Computed values

1. Bi₃Mg₃La (space group R-3, #148): r²SCAN+rVV10 shifted to the HSE06 gap ordinary refractive index at 589 nm 4.70, refractive index n_c at 589 nm 4.09
2. Ga₅ZnCa₆ (space group Cmmm, #65): r²SCAN interband imaginary permittivity ε″ at 0.5 eV 24, interband imaginary permittivity ε″ at 0.75 eV 11, interband imaginary permittivity ε″ at 1 eV 10, interband imaginary permittivity ε″ at 1.25 eV 15, interband imaginary permittivity ε″ at 1.5 eV 18, interband imaginary permittivity ε″ at 2 eV 11
3. Au₃Nb₂ (space group I4/mmm, #139), (001) surface: the study of adsorption in HSE06+D4 (starting from r²SCAN's structures) energy of adsorption of hydrogen from D4-corrected HSE06 -0.81 eV, energy of adsorption of nitrogen from D4-corrected HSE06 -1.46 eV, hydrogen adsorption energy minus nitrogen adsorption energy using HSE06 with the D4 dispersion correction 0.65 eV
4. Fe2P2O7 (space group C2/m): r²SCAN+U main component V_zz of the EFG tensor at Fe 14.6 ×10²¹ V/m², EFG asymmetry parameter η at the Fe site 0.15, main component V_zz of the EFG tensor at P 5.35 ×10²¹ V/m², EFG asymmetry parameter η at the P site 0.16
5. MoInZnF₆ (space group P312, #149): r²SCAN+U shifted to the HSE06 gap optical absorption edge at 1 μm⁻¹ (direct transitions only) 4.06 eV, computed onset energy in excess of the band gap E_g 0.17 eV, optical absorption edge at 10 μm⁻¹ (direct transitions only) 4.39 eV, optical absorption coefficient for vertical transitions at a wavelength of 589 nm 0.00 per μm, ideal solar cell efficiency for a 0.5 μm thick absorber with direct absorption only 0.0 %
6. IrAuTe₂ (space group R-3m, #166): r²SCAN+rVV10 shifted to the HSE06 gap computed onset energy in excess of the band gap E_g 1.21 eV, optical absorption edge at 10 μm⁻¹ (direct transitions only) 2.03 eV, optical absorption coefficient for vertical transitions at a wavelength of 589 nm 15 per μm, ideal solar cell efficiency for a 0.5 μm thick absorber with direct absorption only 6.2 %
7. AgNd₃SiSe₇ (space group P6₃, #173): r²SCAN+rVV10 max. phonon frequency 456 cm^-1, highest Γ-point LO phonon wavenumber 452 cm^-1, ⟨ω_ph⟩ 150 cm^-1, Debye temperature θ_D from the average phonon frequency 288 K, max. phononic bandgap width 168 cm^-1, zero-point vibrational energy (ZPVE) 27.9 meV/atom
8. Mn5ON4 (space group Immm), neutral O vacancy, O-rich: r²SCAN unrelaxed formation energy E_f 3.58 eV, change in total magnetic moment 0.3 μ_B
9. Al₄Mo₂Er (space group I4/mmm, #139): r²SCAN unscreened Drude plasma frequency ħω_p 3.60 eV, lowest of the three principal unscreened plasma energies 3.40 eV, lowest plasmon frequency 17.26 eV, solar-weighted absorptance of an optically thick sample 46 %, luminous transmittance T_lum for a 10 nm thin film 28 %, spectral width of the hyperbolic regime 0.00 eV
10. Zn₃Au₁₂Cr (space group P4/mmm, #123): r²SCAN heat of formation -0.10 eV per atom
11. CuBOSe (space group Cc, #9): GGA-PBEsol volume 12.7 Å³ per atom
12. non-crystalline Ge-Te-Se (30 at.% Te and 20 at.% Se, balance Ge): r²SCAN+rVV10 (remark: a learned potential made the glass; this method failed its lab check; its conductivities tend to be low) κ_AF at 300 K 0.187 W/m·K, thermal diffusivity at 300 K 0.134 mm²/s